Simulation summary

| compound | symmetry | case | method | remark | result |
|---|---|---|---|---|---|
| (001) chalcopyrite SnMgAs2 surface | - | terminated by a half layer of As, with MgSn beneath | r2SCAN+rVV10 | - | position of filled surface states above the valence band edge 0.23 eV; mean in-plane tensile surface stress 0.9 N/m |
| (100) InLaBa2Te5 surface | Cmc2_1 | InLaBa2Te5-terminated, with InLaBa2Te5 beneath | r2SCAN+rVV10 | - | position of filled surface states above the valence band edge 0.20 eV; mean in-plane tensile surface stress 0.4 N/m |
| (100) monoclinic CsHSO4 surface | - | O-terminated, with H beneath | r2SCAN meta-GGA | - | position of filled surface states above the valence band edge 0.22 eV; mean in-plane tensile surface stress 0.2 N/m |
| (001) YLiSiO4 surface | P2_1/c | O-terminated, with O and Li beneath | r2SCAN meta-GGA | - | position of filled surface states above the valence band edge 1.16 eV; lowest empty surface level below the bottom of the conduction band 0.64 eV; mean in-plane tensile surface stress 0.4 N/m |
| (11-20) rhombohedral FeF3 surface | - | terminated by 2 F, with F beneath | r2SCAN+U | - | position of filled surface states above the valence band edge 1.10 eV; mean in-plane tensile surface stress -0.3 N/m |
| LiGeTaO5 | C2/c | (001) surface, ending in half a plane of LiGeO over O | r2SCAN meta-GGA | - | position of filled surface states above the valence band edge 0.41 eV; mean in-plane tensile surface stress 0.3 N/m |
| La4Ga2O9 | P21/c | (011) surface, ending in O over O and 2 Ga | r2SCAN meta-GGA | - | position of filled surface states above the valence band edge 0.82 eV; lowest empty surface level below the bottom of the conduction band 0.86 eV; mean in-plane tensile surface stress 0.4 N/m |
| (100) Fe4Ba5S11 surface | Pmn2_1 | S-terminated, with Ba and BaS beneath | r2SCAN+rVV10 | - | position of filled surface states above the valence band edge 0.15 eV; mean in-plane tensile surface stress 0.3 N/m |
| (001) AlLaBaO4 surface | P2_12_12_1 | La-terminated, with O beneath | r2SCAN meta-GGA | - | position of filled surface states above the valence band edge 0.15 eV; lowest empty surface level below the bottom of the conduction band 1.32 eV; mean in-plane tensile surface stress -0.3 N/m |
| (110) SrGeO3 surface | Pm-3m | terminated by a half layer of O, with SrGeO beneath | r2SCAN meta-GGA | - | position of filled surface states above the valence band edge 0.23 eV; mean in-plane tensile surface stress -3.2 N/m |
| (101) C5H10N7NaO2 surface | P-1 | terminated by H (out of NaH), with O (out of H2O), 2 H (out of H2O), N, CN, Na (out of NaH) and N beneath | r2SCAN+rVV10 | - | position of filled surface states above the valence band edge 0.14 eV; lowest empty surface level below the bottom of the conduction band 0.11 eV; mean in-plane tensile surface stress 0.1 N/m |
| Mg2V2O7 | P-1 | (001) surface, ending in O over O, Mg and V | r2SCAN meta-GGA | - | position of filled surface states above the valence band edge 0.14 eV; mean in-plane tensile surface stress 1.1 N/m |
| (001) SrLiBS3 surface | Pnma | terminated by 3 S, with SrB beneath | r2SCAN meta-GGA | - | position of filled surface states above the valence band edge 0.51 eV; mean in-plane tensile surface stress 0.1 N/m |
| (111) bixbyite Tm2O3 surface | - | terminated by 3 O, with 3 O and 3 O beneath | r2SCAN meta-GGA | 4f levels left out | position of filled surface states above the valence band edge 0.57 eV; lowest empty surface level below the bottom of the conduction band 0.45 eV; mean in-plane tensile surface stress 0.9 N/m |
| (001) monazite-type CrSrO4 surface | - | O-terminated, with 2 O beneath | r2SCAN meta-GGA | - | position of filled surface states above the valence band edge 0.23 eV; mean in-plane tensile surface stress 1.0 N/m |
| (201) orthorhombic Bi2Se3 surface | Pnma | Se-terminated, with Bi beneath | r2SCAN+rVV10 | - | position of filled surface states above the valence band edge 0.14 eV; lowest empty surface level below the bottom of the conduction band 0.16 eV; mean in-plane tensile surface stress 0.0 N/m |
| (101) ZnSrSbF surface | P4/nmm | Sb-terminated, with ZnF beneath | r2SCAN meta-GGA | - | position of filled surface states above the valence band edge 0.23 eV; mean in-plane tensile surface stress 0.5 N/m |
| (01-1) Zr3Y4O12 surface | P-1 | terminated by 2 O, with O beneath | r2SCAN meta-GGA | - | position of filled surface states above the valence band edge 0.58 eV; mean in-plane tensile surface stress 2.4 N/m |
| (100) beta-WLa2O6 surface | P2_12_12_1 | terminated by a half layer of La4O2, with 4 O beneath | r2SCAN meta-GGA | - | position of filled surface states above the valence band edge 0.18 eV; mean in-plane tensile surface stress 0.0 N/m |
| (010) BeCdTe2 surface | Pmc2_1 | Te-terminated, with Be beneath | r2SCAN+rVV10 | - | position of filled surface states above the valence band edge 0.13 eV; mean in-plane tensile surface stress 0.2 N/m |
| (001) CoNa3O3 surface | P-1 | Na-terminated, with O beneath | r2SCAN+U | - | position of filled surface states above the valence band edge 0.17 eV; mean in-plane tensile surface stress 0.7 N/m |
| (100) Ta2SrBaO7 surface | Immm | Ta2SrBaO7-terminated, with Ta2SrBaO7 beneath | r2SCAN meta-GGA | - | position of filled surface states above the valence band edge 0.43 eV; lowest empty surface level below the bottom of the conduction band 0.27 eV; mean in-plane tensile surface stress 1.2 N/m |
| (010) SnTiO4 surface | Cm | O-terminated, with TiSnO2 beneath | r2SCAN meta-GGA | - | position of filled surface states above the valence band edge 0.20 eV; lowest empty surface level below the bottom of the conduction band 0.20 eV; mean in-plane tensile surface stress 1.3 N/m |
| BaGeO3 | P212121 | (001) surface, ending in O over Ba | r2SCAN meta-GGA | - | position of filled surface states above the valence band edge 0.37 eV; mean in-plane tensile surface stress 0.5 N/m |